Computed values

* FrAmSe2 (R-3m): r2SCAN+rVV10 total magnetization per formula unit 6.0 μ_B
* VNi<sub>3</sub>Al<sub>2</sub> (P4/mmm): DFT (r2SCAN) total magnetization per formula unit 0.00 μ_B